Zn₂CdMgSe₄ (space group Cm) was studied in PBEsol, where its volume of the unit cell equals 396.1 Å³ and its number of formula units Z equals 2.